{"compound": "Sr2Ge3O8", "space_group": "C2/m", "method": "r2SCAN meta-GGA", "vib. free energy (50 K) [meV per atom]": 69, "vib. free energy (100 K) [meV per atom]": 68, "vib. free energy (200 K) [meV per atom]": 59, "vib. free energy (298 K) [meV per atom]": 44, "vib. free energy (600 K) [meV per atom]": -40, "vib. free energy (1000 K) [meV per atom]": -205}
{"compound": "Li4Al3Ge3O12I", "space_group": "P-43n", "method": "r2SCAN meta-GGA", "vib. free energy (50 K) [meV per atom]": 79, "vib. free energy (100 K) [meV per atom]": 77, "vib. free energy (200 K) [meV per atom]": 69, "vib. free energy (298 K) [meV per atom]": 54, "vib. free energy (600 K) [meV per atom]": -25, "vib. free energy (1000 K) [meV per atom]": -183}